DFT results

At the r2SCAN+rVV10 level, orthorhombic potassium platinum phosphide (K2PtP2) (space group Cmcm, No. 63) shows a total magnetic moment per formula unit of 0.00 μB.

At the AM05 level, monoclinic Co-Pt-Ni-Al compound Co2PtNi3Al6 (space group P2/m, No. 10) (remark: another spin order may be lower) shows a magnetic moment of 0.76 μB per formula unit.

At the r2SCAN level, monoclinic Ba2CsO8TlV2 (space group P2_1, No. 4) shows a magnetic moment per formula unit of 0.00 μB.

According to r2SCAN+rVV10, triclinic B3N6NaTh2 (space group P-1, No. 2) has a magnetic moment of 0.00 μB/formula unit.

At the r2SCAN+rVV10 level, tetragonal sodium barium tin telluride (Na2BaSnTe4) (space group I-42m, No. 121) shows a net moment of 0.00 μB/formula unit.

At the revTPSS level, orthorhombic Pt-Co-Pd-Ni compound Pt2CoPdNi12 (space group Fmm2, No. 42) (remark: another spin order may be lower) shows a total spin moment of 11.20 μB/formula unit.

At the r2SCAN level, δ′-LiAl3 (space group Pm-3m) shows a total magnetization per formula unit of 0.00 Bohr magnetons.

According to PBE, trigonal zirconium beryllium hydride (ZrBe2H2) (space group P-3m1, No. 164) has a magnetic moment of 0.00 μB per formula unit.

At the PBE level, tetragonal Sc-Ti-Cu compound Sc2Ti4Cu3 (space group I4/mmm, No. 139) shows a magnetic moment of 0.00 μB per formula unit.

According to r2SCAN, orthorhombic B3C3La (space group Pmma, No. 51) has a total magnetic moment of 0.00 μB per formula unit.

According to r2SCAN, monoclinic Gd2O7Si2 (space group P2_1/c, No. 14) (remark: the magnetic order is undecided) has a net moment of 0.00 μB/formula unit.

According to r2SCAN, orthorhombic Mn-Ni compound Mn3Ni (space group Pmmn, No. 59) has a net magnetic moment of 0.00 μB per formula unit.

According to LDA, triclinic C36H22Br3N10 (space group P-1, No. 2) has a total spin moment per formula unit of 0.50 μB.

According to r2SCAN, hexagonal hafnium nitride (HfN6) (space group P6_3/m, No. 176) has a magnetic moment of 0.00 μB per formula unit.

According to r2SCAN, Eu3AsN (space group Pm-3m) has a net moment of 21.0 μB/formula unit.

At the r2SCAN level, tetragonal BaKNb4O9Ta (space group P4mm, No. 99) shows a magnetic moment of 0.00 μB per formula unit.